Computed values

CoLaBaS4 [I4mm, No. 107] / PBEsol+DMFT / γ: 8.687 mJ/(mol K²)
Rh6Mg2N [Fm-3m, No. 225] / DFT-r2SCAN / formation energy relative to the convex hull: 56 meV per atom / energy of cohesion: 4.81 eV per atom / electronic DOS g(EF): 0.66 per eV per atom / γ_bare: 13.95 mJ/(mol K²) / density: 9.32 g/cm³
hcp Ba [P63/mmc], started as Cmcm / PET-OMAD-S (machine-learned potential) / entropy (298.15 K): 63.89 J/(mol K) [measured: Ba (bcc, Im-3m): standard entropy = 62.8 J/(mol K) (298 K)]
GaMn2C [R3m, No. 160] / DFT-r2SCAN / formation energy relative to the convex hull: 36 meV per atom / energy of cohesion: 4.37 eV per atom / electronic DOS g(EF): 0.41 per eV per atom / γ_bare: 3.88 mJ/(mol K²) / density: 7.03 g/cm³ [measured: GaMn2C (P63/mmc): density = 6.96 g/cm³ (theoretical density from lattice parameters)]